First-principles data

| formula | symmetry | theory | result |
|---|---|---|---|
| InLu2GaO6 | R3 | DFT (PBEsol) | volume of the conventional unit cell (hexagonal axes, 30 atoms) 363.2 Å³ |
| AlPtTi2 | P3m1 | DFT (r2SCAN) | volume of the conventional unit cell (Z = 1) 64.13 Å³ |
| gamma-TiAl | P4/mmm | EAM (force field) | volume of the conventional unit cell 34.78 Å³; number of formula units Z 1; volume per atom 17.39 Å³ |
| GaLiAu | F-43m | DFT (PBEsol) | volume of the conventional unit cell 217.0 Å³; number of formula units Z 4 |
| V3Fe2ZnO11 | P-1 | r2SCAN+U | volume of the conventional unit cell (34 atoms) 417.5 Å³; volume per atom 12.28 Å³ |
| V4GeSiN2 | P-6m2 | PET-OMAD-S (machine-learned potential) | volume of the conventional unit cell 89.13 Å³; number of atoms in the cell 8; volume per atom 11.14 Å³ |
| Na2GeMoN4 | I-4 | r2SCAN+D3(BJ)-ATM | volume of the conventional unit cell 223.6 Å³; number of formula units Z 2 |
| CoRuSi4 | P4/mmm | PET-OMat-S (machine-learned potential) | volume of the conventional unit cell (Z = 1) 84.43 Å³; volume per atom 14.07 Å³ |